Computed values

When LaAuGe2 [Cmcm] is calculated with r2SCAN, the unscreened free-electron (Drude) plasma energy is 3.54 eV, the minimum unscreened ħω_p over polarizations is 2.73 eV, the energy of the lowest plasmon mode is 13.00 eV, the Q$_{LSP}$ (−ε′/ε″) at 633 nm is 0.09, the α$_s$ (opaque sample) is 40 % and the luminous transmittance T$_{lum}$ for a 10 nm thin film is 25 %. When Ti$_2$AuAl [P4/mmm, no. 123] is calculated with r2SCAN, the unscreened free-electron (Drude) plasma energy is 4.71 eV, the minimum unscreened ħω_p over polarizations is 3.71 eV, the energy of the lowest plasmon mode is 15.42 eV, the Q$_{LSP}$ (−ε′/ε″) at 633 nm is 0.10, the α$_s$ (opaque sample) is 44 % and the luminous transmittance T$_{lum}$ for a 10 nm thin film is 33 %. When YNi2In3 [Cmcm] is calculated with r2SCAN, the unscreened free-electron (Drude) plasma energy is 3.77 eV, the minimum unscreened ħω_p over polarizations is 3.38 eV, the energy of the lowest plasmon mode is 12.80 eV, the Q$_{LSP}$ (−ε′/ε″) at 633 nm is 0.09, the α$_s$ (opaque sample) is 41 % and the luminous transmittance T$_{lum}$ for a 10 nm thin film is 24 %. We ran r2SCAN on Ba$_2$Pt$_2$InSn$_3$ [Cm, no. 8] and found that its unscreened free-electron (Drude) plasma energy is 3.96 eV, its minimum unscreened ħω_p over polarizations is 3.21 eV, its energy of the lowest plasmon mode is 11.23 eV, its α$_s$ (opaque sample) is 48 %, its luminous transmittance T$_{lum}$ for a 10 nm thin film is 33 % and its hyperbolic bandwidth is 0.00 eV.